Computed values

ordered Mg$_{0.5}$Hg$_{0.5}$O (#166), temperature: 300, mass of: Mg, mass: 175.0 by Boltzmann equation in r2SCAN, with Mg's mass set to 175 => mean lattice thermal conductivity at 300 K by the Boltzmann equation in r2SCAN, with one element's mass changed 16.83 W/(m K), lattice thermal conductivity in its best direction at 300 K by the Boltzmann equation in r2SCAN, with one element's mass changed 25.60 W/(m K), lattice thermal conductivity in its worst direction at 300 K by the Boltzmann equation in r2SCAN, with one element's mass changed 12.45 W/(m K), ratio of the best direction's lattice thermal conductivity to the worst's at 300 K by the Boltzmann equation in r2SCAN, with one element's mass changed 2.06, mean lattice thermal conductivity with one isotope of each element at 300 K by the Boltzmann equation in r2SCAN, with one element's mass changed 18.35 W/(m K), mean width of the phonons, as a share of their frequency, at 300 K by the Boltzmann equation in r2SCAN, with one element's mass changed 1.88 %
Cu$_2$CdSiS$_4$ (#31), temperature: 300, mass of: Cd, mass: 65.4 by Boltzmann equation in r2SCAN, with Cd's mass set to 65.4 => mean lattice thermal conductivity at 300 K by the Boltzmann equation in r2SCAN, with one element's mass changed 4.11 W/(m K), lattice thermal conductivity in its best direction at 300 K by the Boltzmann equation in r2SCAN, with one element's mass changed 4.55 W/(m K), lattice thermal conductivity in its worst direction at 300 K by the Boltzmann equation in r2SCAN, with one element's mass changed 3.55 W/(m K), ratio of the best direction's lattice thermal conductivity to the worst's at 300 K by the Boltzmann equation in r2SCAN, with one element's mass changed 1.28, mean lattice thermal conductivity with one isotope of each element at 300 K by the Boltzmann equation in r2SCAN, with one element's mass changed 4.13 W/(m K), mean width of the phonons, as a share of their frequency, at 300 K by the Boltzmann equation in r2SCAN, with one element's mass changed 2.90 %
chalcopyrite lithium indium ditelluride, temperature: 300, mass of: Li, mass: 107.9 by Boltzmann equation in r2SCAN+rVV10, with Li's mass set to 107.9 => mean lattice thermal conductivity at 300 K by the Boltzmann equation in r2SCAN, with one element's mass changed 2.57 W/(m K), lattice thermal conductivity in its best direction at 300 K by the Boltzmann equation in r2SCAN, with one element's mass changed 3.01 W/(m K), lattice thermal conductivity in its worst direction at 300 K by the Boltzmann equation in r2SCAN, with one element's mass changed 2.35 W/(m K), ratio of the best direction's lattice thermal conductivity to the worst's at 300 K by the Boltzmann equation in r2SCAN, with one element's mass changed 1.28, mean lattice thermal conductivity with one isotope of each element at 300 K by the Boltzmann equation in r2SCAN, with one element's mass changed 2.62 W/(m K), mean width of the phonons, as a share of their frequency, at 300 K by the Boltzmann equation in r2SCAN, with one element's mass changed 1.55 %
La$_3$AgIn$_2$Se$_8$ (#122), temperature: 300, mass of: Ag, mass: 23.0 by Boltzmann equation in r2SCAN, with Ag's mass set to 23 => mean lattice thermal conductivity at 300 K by the Boltzmann equation in r2SCAN, with one element's mass changed 0.45 W/(m K), lattice thermal conductivity in its best direction at 300 K by the Boltzmann equation in r2SCAN, with one element's mass changed 0.48 W/(m K), lattice thermal conductivity in its worst direction at 300 K by the Boltzmann equation in r2SCAN, with one element's mass changed 0.43 W/(m K), ratio of the best direction's lattice thermal conductivity to the worst's at 300 K by the Boltzmann equation in r2SCAN, with one element's mass changed 1.12, mean lattice thermal conductivity with one isotope of each element at 300 K by the Boltzmann equation in r2SCAN, with one element's mass changed 0.45 W/(m K), mean width of the phonons, as a share of their frequency, at 300 K by the Boltzmann equation in r2SCAN, with one element's mass changed 5.72 %